hybrid DFT (HSE06) gives IrCs2I2Cl4 (space group I4/mmm) a computed bandgap E_g for a single spin orientation of 2.49 eV. DFT (r2SCAN) predicts that GaK3O3 (space group C2/m) has a maximum phonon frequency of 670 1/cm, a zone-center wavenumber ν_LO of the highest longitudinal mode of 670 1/cm, an average phonon frequency of 245 1/cm, a Debye temperature θ_D from the average phonon frequency of 471 K, a maximum phonon gap of 79 1/cm and a ZPE of 45.7 meV per atom. r2SCAN + spin-orbit coupling predicts that hole-type charge carriers in δ-uranic oxide (remark: The undoped crystal's own electrons and holes change the coefficient by 10 μV/K or more up to 10¹⁸ per cm³ at 900 K, and the second set's often at heavier doping and lower temperature too. Those values hang on the gap, and on giving electrons and holes the same relaxation time. r2SCAN usually makes a gap too narrow. HSE06 gives these bands a gap of 2.39 eV) has a thermoelectric power at 900 K and a carrier density of 1e+18 cm⁻³ of 578 μV K⁻¹, a thermoelectric power at 900 K and a carrier density of 1e+19 cm⁻³ of 465 μV K⁻¹, a thermoelectric power at 900 K and a carrier density of 1e+20 cm⁻³ of 273 μV K⁻¹ and a thermoelectric power at 900 K and a carrier density of 1e+21 cm⁻³ of 107 μV K⁻¹. DFT (r2SCAN) gives CuLi3Na2O4 (space group C2/m) a Cu 3d PDOS per atom integrated over occupied states of 9.0, a centroid of the occupied Cu 3d PDOS (E_VBM = 0) of -3.05 eV, an O 2p PDOS per atom integrated over occupied states of 5.3 and a centroid of the occupied O 2p PDOS (E_VBM = 0) of -1.82 eV. DFT (r2SCAN) gives ErRb3F6 (space group Fm-3m) a splitting of the top two valence bands of 0.00 eV. DFT (r2SCAN) gives Ta2Zr3C5 (space group R-3m) (remark: without LO-TO splitting) a maximum zone-center phonon frequency (no LO-TO splitting) of 671 1/cm. hybrid DFT (HSE06) gives ditantalum pentoxide (Ta2O5) (space group Cmmm) (at 9 GPa) a minimum optical phonon frequency ω_min at the Γ point (imaginary modes negative) of -43.33 1/cm. DFT (r2SCAN) predicts that NpLiO4 (space group P2_1/c) has a net spin moment of 0.00 Bohr magnetons per atom. DFT (r2SCAN) predicts that SrPd2P (space group Pnma) has an average Bader charge of Sr of 1.37 e, an average Bader charge of Pd of -0.38 e and an average Bader charge of P of -0.60 e. rMS-RPBEl predicts that Mg2CdZnO4 (space group P-4m2) (+2% biaxial strain in the (001) plane) has a computed E_gap of 1.57 eV. r2SCAN+rVV10 predicts that a-Nb8.8Pb5.4Te19.5O66.3 (remark: a learned potential made the glass; this method failed its lab check; its conductivities tend to be low) has a thermal conductivity (Allen-Feldman, 300 K) of 0.522 W/(m K) and a thermal diffusivity at 300 K of 0.256 mm²/s. DFT (r2SCAN) gives Ag5Mg4La (space group P4/mmm) a shortest Mg–Ag distance of 2.84 angstrom and a shortest La–Ag distance of 3.31 angstrom.